At the r2SCAN+rVV10 level, a-Si39.2B3.4O5.2N52.2 (remark: a learned potential made the glass) shows a harmonic heat capacity (100 K) of 0.162 J/(g K), a harmonic heat capacity (150 K) of 0.313 J/(g K), a harmonic heat capacity (200 K) of 0.457 J/(g K), a harmonic heat capacity (250 K) of 0.585 J/(g K), a harmonic heat capacity (300 K) of 0.695 J/(g K) and a harmonic heat capacity (400 K) of 0.861 J/(g K).
At the r²SCAN level, La12MgGe5 (Immm) shows a mean Bader charge (La) of 0.79 e, a mean Bader charge (Mg) of -1.26 e and a mean Bader charge (Ge) of -1.65 e.
According to r2SCAN+U, orthorhombic Pr2Cu2O5 (Pbam) has a largest spin moment within a sphere without 4f moments of 0.60 μB and a best other order less best altermagnet of -123 meV per magnetic atom.
At the r2SCAN+rVV10 level, Cd2P2Se6 (R-3) shows an energy above hull of 0.0 meV/atom, a cohesive energy of 3.01 eV/atom and a density of 5.09 g/cm³. Experiment gives it a density of 5.03 g/cm³ (rhombohedral, experimental).
At the r2SCAN with spin–orbit coupling level, electrons in Ba2TeSe3 (Immm) (remark: The undoped crystal's own electrons and holes change the coefficient by 10 μV/K or more up to 10²¹ per cm³ at 300 K, up to 10²¹ at 600 K and up to 10²¹ at 900 K, and the second set's often at heavier doping and lower temperature too. Those values, of which some even have their sign reversed, hang on the overlap, and on giving electrons and holes the same relaxation time. r2SCAN can close a real gap. HSE06 gives these bands no gap) shows a Seebeck coefficient at 600 K (doping 1e+18 per cm³) of -1 μV/K, a Seebeck coefficient at 600 K (doping 1e+19 per cm³) of -1 μV/K, a Seebeck coefficient at 600 K (doping 1e+20 per cm³) of -1 μV/K and a Seebeck coefficient at 600 K (doping 1e+21 per cm³) of 2 μV/K.
At the r²SCAN level, Y3Sc7Ir4 (C2/m) shows an electrons per atom (filled shells, Y 4d) of 2.0, a band centre from the Fermi level (filled shells, Y 4d) of -2.00 eV, an electrons per atom (filled shells, Sc 3d) of 1.8, a band centre from the Fermi level (filled shells, Sc 3d) of -1.82 eV, an electrons per atom (filled shells, Ir 5d) of 8.2 and a band centre from the Fermi level (filled shells, Ir 5d) of -2.82 eV.
According to HSE06, monoclinic Rb2LuScS4 (P2/m) has a theoretical band gap of 2.96 eV.
According to r²SCAN, triclinic Li6Pu2O7 (P-1) has an energy above hull of 44 meV/atom, a cohesive energy of 4.97 eV/atom, a density of 5.84 g/cm³ and a formation energy with spin-orbit coupling of -2.596 eV/atom.
According to r2SCAN+rVV10, 119Sn Mössbauer spectroscopy of monoclinic Li2SnGeSe4 (Cm) has an isomer shift against CaSnO3 or SnO2 (Sn) of 3.63 mm/s, a quadrupole splitting (Sn) of 0.79 mm/s, a field gradient Vzz (Sn) of -9.27 ×10²¹ V/m² and a field gradient's asymmetry (Sn) of 0.36.
According to r²SCAN, monoclinic GaPO2S2 (C2) has a powder d of 4.21 pm/V, a largest d with pump and harmonic polarised alike of 5.88 pm/V and a Miller ratio of 0.223 pm/V.
At the GGA-PBEsol level, tetragonal BaLa2InN (P4/mmm) shows an elastic constant C33 of 103.3 GPa, an elastic constant C44 of 26.17 GPa, a Drude plasma energy (mean over directions) of 3.107 eV, a Drude plasma energy (in the basal plane) of 3.222 eV, a resistivity times mean free path, ρλ (mean over directions) of 21.22 10⁻¹⁶ Ω m² and a resistivity times mean free path, ρλ (along c) of 24.22 10⁻¹⁶ Ω m².
According to r2SCAN+rVV10, monoclinic In2SiTe6 (C2/c) (remark: without LO-TO splitting) has a highest zone-center phonon frequency of 368 cm-1.
According to optB88-vdW, orthorhombic Y2Pt2Au (Immm) has a volume of 21.5 Å³/atom.
At the rVV10 level, hexagonal FeN3O3Br (P6_3mc) (remark: doubtful) shows a mean electron effective mass of 5.43 m_e.
According to HSE06, a complex of zinc replacing tin and nitrogen replacing oxygen (Zn_Sn–N_O) in rutile tin dioxide (P4_2/mnm) (remark: N_O–Zn_Sn(+5) may not be converged) has a metastable transition level above valence band (+5/+4) of 1.36 eV and a metastable transition level below conduction band (+5/+4) of 1.48 eV.
At the r2SCAN+U level, WBO3 (P63/m) shows a formation energy of -2.05 eV/atom.
At the PBEsol+DMFT at 600 K with a fixed double counting, paramagnetic level, C15 TaCo2 shows a paramagnet's gap by DMFT of 0.0 eV, a mass enhancement by DMFT of 1.39, an electronic heat capacity coefficient γ by DMFT, per formula unit of 19.4 mJ/(mol K²), a largest instantaneous local moment along one axis by DMFT of 1.50 μB and a paramagnet's largest lasting local moment along one axis by DMFT of 0.28 μB.
According to r²SCAN, tetragonal HfTi2Ag (P4/mmm) has a mean Bader charge (Ti) of 0.65 e and a mean Bader charge (Ag) of -1.10 e.
According to DD-RSH-CAM, hydrogen at an interstitial site (H_i) in tetragonal BaZrN2 (P4/nmm) has a transition level above valence band (+1/-1) of 2.21 eV and a transition level below conduction band (+1/-1) of 0.17 eV.
At the r2SCAN+U level, triclinic NiCr2Ti3(PO4)6 (P1) shows an energy above hull of 51 meV/atom and a density of 3.30 g/cm³.
According to r2SCAN+rVV10, Re(0001) bonded to PbWO4(101) (remark: this method failed a lab check: a work of adhesion's change between two substrates) has a work of separation of 0.86 J/m², a work of adhesion (at most twice the metal's surface energy) of 0.86 J/m² and a contact angle of 137 degrees.
At the r²SCAN level, inverse Heusler Fe2NiSi shows a colour CIELAB (L*) of 77 and a colour CIELAB (C*) of 4.
At the r2SCAN+U shifted to the HSE06 gap level, Fe2V2O7 (C2/m) shows a theoretical onset above band gap of 0.17 eV, an onset of direct absorption at 10 per μm of 2.70 eV, a direct absorption at 589 nm of 0.65 per μm and an efficiency of an ideal solar cell 0.5 μm thick by direct absorption of 24.3 %.
According to SOGGA, cubic AlIn3Se4 (Pm-3m) has a bulk modulus of 65 GPa.
At the r²SCAN level, orthorhombic YNiAl2 (Cmmm) shows a states at the Fermi level per eV per atom of its element (Y 4d) of 0.88, a states at the Fermi level per eV per atom of its element (Ni 3d) of 0.48 and a states at the Fermi level per eV per atom of its element (Al 3p) of 0.43.
According to r²SCAN, rhombohedral Ba2CmTaO6 (R-3) has a formation energy of -3.35 eV/atom.
According to r2SCAN+rVV10, rhombohedral Gd2(C3H2O6)3·6H2O (R32) has an electrons per atom (filled shells, C 2p) of 1.8, a band centre from the valence band top (filled shells, C 2p) of -6.09 eV, an electrons per atom (filled shells, O 2p) of 4.7 and a band centre from the valence band top (filled shells, O 2p) of -3.58 eV.
According to r2SCAN+U, orthorhombic SrYCoO4 (Aem2) has a density of 5.96 g/cm³.
At the HSE06 level, magnesium replacing zinc (Mg_Zn) in hexagonal LaZnIn (P6_3mc) (1 in 8) shows a density of states within about 0.4 eV of the Fermi level of 0.203 states/eV per atom.
According to r²SCAN, trigonal BiGaTeO6 (P312) has a distance to the next valence band of 1.20 eV.
According to r2SCAN+U+rVV10 shifted to the HSE06 gap, triclinic K2PbCoCl6 (P-1) has an onset of direct absorption at 1 per μm of 4.20 eV, a theoretical onset above band gap of 0.49 eV, an onset of direct absorption at 10 per μm of 4.42 eV, a direct absorption at 589 nm of 0.00 per μm and an efficiency of an ideal solar cell 0.5 μm thick by direct absorption of 0.1 %.
According to LDA, orthorhombic LiAgCuTaTe4 (P222) has a formation energy of -0.33 eV/atom.